Simulation summary

When Fe1 Ge2 (C2/m, No. 12) is calculated with r²SCAN, the cell volume per atom is 14.7 Å3/atom. We ran r2SCAN+rVV10 on La4N2Te3 (C2/m) and found that its cell volume per atom is 28.7 Å3/atom. We ran r²SCAN on Al1 Be3 Ni8 Si4 (R3, No. 146) and found that its cell volume per atom is 10.4 Å3/atom. We ran r²SCAN on Co2AgS4 (Fd-3m) and found that its cell volume per atom is 16.3 Å3/atom.